First-principles data

Al₂CoRu (P4/mmm, No. 123) (2 + 2 superlattice) was studied in PBEsol, where its density equals 7.228 g/cm³, its mean distance to the nearest neighbour equals 2.507 Å, its lattice constant a equals 2.908 Å, its lattice constant c equals 11.62 Å, its mean distance from Ru to its 8 nearest neighbours equals 2.550 Å and its mean distance from Co to its 8 nearest neighbours equals 2.487 Å.
C₂TiW (P6₃/mmc, No. 194) was studied in r2SCAN, where its density equals 10.50 g/cm³, its cohesive energy equals 7.57 eV/atom and its states at Fermi level equals 0.09 per eV per atom.